CaZn2 [I4_1/amd]
functional: GGA-PBE
conventional cell volume: 273.7 Å³
number of formula units Z: 4

spinel zinc cobaltite
functional: LDA
conventional cell volume (Z = 8): 502.3 Å³